Calculated properties

- rhombohedral CdGeN₂ (#166): GGA-PBEsol near-Fermi-level density of states (DOS, window half-width ≈ 0.4 eV) 0.187 states/eV per atom